Simulation summary

[DFT (r2SCAN)] Al9Fe2Ba [#191]: unit cell volume = 217.1 Å³, number of formula units Z = 1, volume per atom = 18.09 Å³
[AM05] Sc2SSe2 [#12]: volume of the conventional unit cell = 449.8 Å³, number of formula units Z = 4
[SevenNet-0 (machine-learned potential)] Cd2YSbO6 [#146]: unit-cell volume (hexagonal axes, Z = 3) = 410.7 Å³
[DFT (r2SCAN)] Zn4CdS5 [#82]: cell volume V = 412.0 Å³, number of formula units Z = 2
[r²SCAN+U] Li2VO2(PO4) [Pna21]: volume of the unit cell (40 atoms) = 406.0 Å³
[DFT (r2SCAN)] CrSc3N4 [#13]: volume of the conventional unit cell = 172.2 Å³, number of formula units Z = 2
[DFT (r2SCAN)] Co3NiB4 [Pm]: unit cell volume = 61.20 Å³, number of formula units Z = 1
[Stillinger-Weber (force field)] Zn2Cd2S3Se [#25]: cell volume V = 183.4 Å³, number of formula units Z = 1
[DFT (r2SCAN)] Bi4Au3La3 [#220]: unit-cell volume (40 atoms) = 1124 Å³
[r²SCAN+rVV10] Ga2TlSc5 [#140]: cell volume = 690.9 Å³, number of atoms in the cell = 32
[optB88-vdW] W3Si2 [#127]: unit-cell volume = 146.1 Å³, number of atoms in the cell = 10, volume per atom = 14.61 Å³
[TM] BiVO5 [#15]: volume of the conventional unit cell = 434.2 Å³, number of atoms in the cell = 28, volume per atom = 15.51 Å³
[r²SCAN+rVV10] NbAlBe2N4 [#121]: volume of the conventional unit cell (Z = 2) = 157.3 Å³
[r²SCAN+rVV10] GeAsS3F [#12]: volume of the unit cell = 1086 Å³, number of formula units Z = 8, volume per atom = 22.63 Å³
[DFT (PBE)] HfSn3F10 [#47]: cell volume = 196.7 Å³, number of formula units Z = 1, volume per atom = 14.05 Å³
[PET-MAD-S 1.6 (machine-learned potential)] In2SbP [#8]: cell volume V = 481.1 Å³, number of formula units Z = 4